## LuTl intermetallic in Pm-3m, #221, element: H
the filling of voids (a learned potential's choice of filling) results
moles of H atoms taken up per mole of host formula units: 3